* Hf₂VS₂Se₄ [Cm, No. 8]: r²SCAN+D3(BJ) cell volume V 407.5 Å³, number of formula units Z 2
* Nb₅W₃ [P4/mmm, No. 123]: r2SCAN cell volume V (Z = 1) 136.8 Å³
* BiZrTe2 [P21/m]: r²SCAN+rVV10 cell volume V 276.1 Å³, number of atoms in the cell 8
* Ta₃In [P4/mmm, No. 123]: r²SCAN+SOC cell volume V 74.77 Å³, number of atoms in the cell 4
* Li₇Sn₂ [Cmmm, No. 65]: PBE cell volume V (Z = 4) 639.0 Å³
* Sr₂AuAl [R3m, No. 160]: PBEsol cell volume V (hexagonal axes, Z = 3) 412.6 Å³, volume per atom 34.38 Å³
* alpha-PbO [P4/nmm]: HSE06+D3 cell volume V 76.48 Å³, number of atoms in the cell 4
* MgHg2ZnO4 [Pmmm]: BLYP cell volume V 107.2 Å³, number of formula units Z 1, volume per atom 13.39 Å³
* ordered W₃Ge₀.₅Si₀.₅ [Pm-3, No. 200]: rMS-RPBEl cell volume V (8 atoms) 120.3 Å³
* Al₃GaGe₄Se₄ [Pm, No. 6]: HSE06+D3 cell volume V 291.0 Å³, number of formula units Z 1
* α-tantalum metal: PBE cell volume V 36.46 Å³, number of atoms in the cell 2
* SrSnSSe [Pmm2]: LDA cell volume V (Z = 1) 105.6 Å³
* W₃Al [Pm-3n, No. 223]: PBEsol cell volume V (8 atoms) 121.5 Å³
* Li₂TaNbO₆ [R3, No. 146]: MACE-MPA-0 (machine-learned potential) cell volume V (hexagonal axes) 329.3 Å³, number of formula units Z 3
* tetragonal germanium oxide: LDA cell volume V (Z = 2) 54.46 Å³, volume per atom 9.077 Å³
* NiAs₂O₄ [P4₂/mbc, No. 135]: r²SCAN+U cell volume V 385.3 Å³, number of atoms in the cell 28
* In₂PAs [Pmc2₁, No. 26]: GFN1-xTB (tight binding) cell volume V 217.9 Å³, number of formula units Z 2, volume per atom 27.24 Å³
* KTiPI [R3m, No. 160]: PBEsol cell volume V (hexagonal axes, Z = 3) 310.9 Å³
* C40 titanium disilicide [P6₂22, No. 180]: LDA cell volume V 121.8 Å³, number of atoms in the cell 9
* Cu₃Zn₅ [Cmmm, No. 65]: r2SCAN cell volume V 204.3 Å³, number of formula units Z 2
* CsHg₂GaSe₄ [I222, No. 23]: PET-OMAD-S (machine-learned potential) cell volume V 500.3 Å³, number of atoms in the cell 16
* BiInO4 [P21/c]: HSE06+D3 cell volume V (12 atoms) 155.8 Å³
* rock salt magnesia: PBEsol cell volume V (8 atoms) 74.84 Å³
* In₃N₂As [P3m1, No. 156]: LDA cell volume V (6 atoms) 110.8 Å³, volume per atom 18.47 Å³